Calculated properties

r²SCAN gives Li3CuO3 (P42/mnm) a volume of the conventional unit cell of 273.8 Å³ and a number of formula units Z of 4.